Calculated properties

Formula & Symmetry & System & Functional & Result & experiment \\
\hline
InAl2GaAs3Sb & Cm & Cm order with 54% unlike pairs & HSE & calculated energy band gap 1.4 eV & - \\
Cu2O & Pn-3m & - & MS2 & calculated energy band gap 0.7 eV & band gap 2.2 eV (direct) \\
PtBr2 & Pnnm & - & HSE & calculated energy band gap 2.0 eV & - \\
trigonal YZnAl & P$\bar{3}$m1 & - & LDA & formation enthalpy -0.5 eV/atom & - \\